{"formula": "Ag5PTe2S4", "sg": "No. 38", "case": "mobile holes (h⁺)", "xc": "r2SCAN with spin–orbit coupling", "remark": "The undoped crystal's own electrons and holes change the coefficient by 10 μV/K or more up to 10²⁰ per cm³ at 300 K, up to 10²¹ at 600 K and up to 10²¹ at 900 K, and the second set's often at heavier doping and lower temperature too. Those values, of which some even have their sign reversed, hang on the overlap, and on giving electrons and holes the same relaxation time. r2SCAN can close a real gap. HSE06 gives these bands a gap of 0.16 eV", "thermopower S with 1e+18 carriers/cm³ at 600 K [μV K⁻¹]": -92, "thermopower S with 1e+19 carriers/cm³ at 600 K [μV K⁻¹]": -88, "thermopower S with 1e+20 carriers/cm³ at 600 K [μV K⁻¹]": -39, "thermopower S with 1e+21 carriers/cm³ at 600 K [μV K⁻¹]": 111}
{"formula": "USbTe", "sg": "No. 129", "case": "(100) facet, top layer USbTe, then USbTe", "xc": "r2SCAN+rVV10", "isotropic surface stress f (tensile positive) [N/m]": 0.9}